DFT results

Within DFT (r2SCAN), hexagonal Y3Mg3CuAuAl (space group No. 174) is found to have a total DOS at the Fermi energy calculated with SOC of 0.60 per eV per atom.
Within DFT (r2SCAN), hexagonal Zr3Co2PtAl3 (space group No. 189) is found to have a total DOS at the Fermi energy calculated with SOC of 0.52 per eV per atom and a cohesive energy E_c including the spin-orbit interaction of 5.37 eV atom⁻¹.
Within DFT (r2SCAN), orthorhombic Ca3Mg4Pt4 (space group No. 71) is found to have a total DOS at the Fermi energy calculated with SOC of 0.33 per eV per atom and a cohesive energy E_c including the spin-orbit interaction of 3.86 eV atom⁻¹.
orthorhombic MoIrP (space group No. 62) was studied in DFT (r2SCAN), where its total DOS at the Fermi energy calculated with SOC equals 0.20 per eV per atom.
orthorhombic Ag2BiTe3 (space group No. 63) was studied in r2SCAN+rVV10, where its total DOS at the Fermi energy calculated with SOC equals 0.50 per eV per atom.
La2Ir4CuGe3 (space group P-4m2) was studied in DFT (r2SCAN), where its total DOS at the Fermi energy calculated with SOC equals 0.52 per eV per atom.
monoclinic V4W3Cr2 (space group No. 12) was studied in DFT (r2SCAN), where its total DOS at the Fermi energy calculated with SOC equals 0.73 per eV per atom and its cohesive energy E_c including the spin-orbit interaction equals 5.36 eV atom⁻¹.
tetragonal Mn2Co2IrPtAl2 (space group No. 115) was studied in DFT (r2SCAN), where its total DOS at the Fermi energy calculated with SOC equals 0.30 per eV per atom and its cohesive energy E_c including the spin-orbit interaction equals 4.95 eV atom⁻¹.
Within DFT (r2SCAN), MgPd2Au2 (space group C2/m) is found to have a total DOS at the Fermi energy calculated with SOC of 0.32 per eV per atom.
Within DFT (r2SCAN), MgNi4Au (space group F-43m) is found to have a total DOS at the Fermi energy calculated with SOC of 0.70 per eV per atom.
monoclinic La6Ir2AuTe3 (space group No. 12) was studied in r2SCAN+rVV10, where its total DOS at the Fermi energy calculated with SOC equals 0.72 per eV per atom.
Within DFT (r2SCAN), Sc3HfAl8 (space group R3m) is found to have a total DOS at the Fermi energy calculated with SOC of 0.39 per eV per atom and a cohesive energy E_c including the spin-orbit interaction of 4.42 eV atom⁻¹.
monoclinic Y4AgTeSe2 (space group No. 10) was studied in r2SCAN+rVV10, where its total DOS at the Fermi energy calculated with SOC equals 0.57 per eV per atom.
orthorhombic DyNiSn (space group No. 62) was studied in DFT (r2SCAN), where its total DOS at the Fermi energy calculated with SOC equals 0.54 per eV per atom.
Mo3OsBe8 (space group P3m1) was studied in DFT (r2SCAN), where its total DOS at the Fermi energy calculated with SOC equals 0.27 per eV per atom.
Within DFT (r2SCAN), tetragonal LaPtGa3 (space group No. 119) is found to have a total DOS at the Fermi energy calculated with SOC of 0.40 per eV per atom.
trigonal Ta7Nb2 (space group No. 164) was studied in DFT (r2SCAN), where its total DOS at the Fermi energy calculated with SOC equals 1.27 per eV per atom and its cohesive energy E_c including the spin-orbit interaction equals 7.26 eV atom⁻¹.
Within r2SCAN+rVV10, hexagonal CaAgSb (space group No. 194) is found to have a total DOS at the Fermi energy calculated with SOC of 0.03 per eV per atom.
tetragonal Ba3CaPt (space group No. 76) was studied in DFT (r2SCAN), where its total DOS at the Fermi energy calculated with SOC equals 0.80 per eV per atom.
Within DFT (r2SCAN), rhombohedral Ca3Au2Al7 (space group No. 166) is found to have a total DOS at the Fermi energy calculated with SOC of 0.38 per eV per atom.
monoclinic Gd3Am2O10 (space group No. 12) was studied in DFT (r2SCAN), where its total DOS at the Fermi energy calculated with SOC equals 0.16 per eV per atom.
Within DFT (r2SCAN), WNi5Rh2 (space group C2/m) is found to have a total DOS at the Fermi energy calculated with SOC of 0.95 per eV per atom and a cohesive energy E_c including the spin-orbit interaction of 5.13 eV atom⁻¹.
Within DFT (r2SCAN), Ti3MoIr2 (space group P4/mmm) is found to have a total DOS at the Fermi energy calculated with SOC of 0.64 per eV per atom.
Within DFT (r2SCAN), tetragonal Sr2Ir3InGa4 (space group No. 115) is found to have a total DOS at the Fermi energy calculated with SOC of 0.45 per eV per atom.
Within r2SCAN+rVV10, monoclinic Rb3Cu2PuCl9 (space group No. 12) is found to have a total DOS at the Fermi energy calculated with SOC of 0.30 per eV per atom.
Within DFT (r2SCAN), cubic Y4AlSb (space group No. 216) is found to have a total DOS at the Fermi energy calculated with SOC of 0.47 per eV per atom.
hexagonal HfIr6Si4 (space group No. 187) was studied in DFT (r2SCAN), where its total DOS at the Fermi energy calculated with SOC equals 0.42 per eV per atom and its cohesive energy E_c including the spin-orbit interaction equals 6.50 eV atom⁻¹.
rhombohedral Sc8P3Te3S (space group No. 166) was studied in DFT (r2SCAN), where its total DOS at the Fermi energy calculated with SOC equals 0.47 per eV per atom.
MgIr2Ga (space group P4/mmm) was studied in DFT (r2SCAN), where its total DOS at the Fermi energy calculated with SOC equals 0.26 per eV per atom.
monoclinic Y2Au6In (space group No. 12) was studied in DFT (r2SCAN), where its total DOS at the Fermi energy calculated with SOC equals 0.34 per eV per atom.
cubic BaOsO3 was studied in DFT (r2SCAN), where its total DOS at the Fermi energy calculated with SOC equals 0.41 per eV per atom.
Within DFT (r2SCAN), tetragonal La2Ir4SnSb3 (space group No. 115) is found to have a total DOS at the Fermi energy calculated with SOC of 0.59 per eV per atom.